Calculated properties

MgSiO3 (C2/m, no. 12) was studied in r2SCAN+D3(BJ)-ATM, where its unit cell volume equals 197.7 Å³, its number of atoms in the cell equals 20 and its volume per atom equals 9.886 Å³.